Crystal, Symmetry, Case, Method, Remark, Result
BiSb3Te6, "Cm, No. 8", "tellurium monovacancy, Wyckoff site 2a, x = 0.77, y = 0, z = 0.59", r2SCAN+rVV10 with HSE06 band edges, further charges may be stable, "zero-phonon line (ZPL) for electron capture at q = +1 0.26 eV; relaxation energy E_rel (electron capture, initial charge +1) 0.18 eV; average phonon energy for electron capture in charge state +1 11 meV; Huang–Rhys factor S (lower bound, electron capture, q = +1) 16.6; configuration-coordinate crossing-point barrier for electron capture by the +1 charge state 0.01 eV"
copper metasilicate, "Pmma, No. 51", +1.5% [010] uniaxial strain, PET-OMat-S+D3(BJ) (machine-learned potential), not the ground state, "strain energy 2.453 meV/atom; σ (uniaxial, tension positive) 4.508 GPa"